Simulation summary

Ba2PrOsO6 in Fm-3m
functional: r²SCAN
total magnetic moment without the 4f contribution: 0.00 μB per formula unit

SmTl in P4/mmm
functional: r²SCAN
total magnetic moment without the 4f contribution: 0.00 μB per formula unit

Na3Er2PuS6 in C2/m
functional: r²SCAN
total magnetic moment without the 4f contribution: 0.00 μB per formula unit

Tb2Mg in I4/mmm
functional: r²SCAN
total magnetic moment without the 4f contribution: 0.81 μB per formula unit
magnetization μ₀M without 4f moments: 0.11 T
Fermi-level spin polarization in percent (4f moments excluded): -15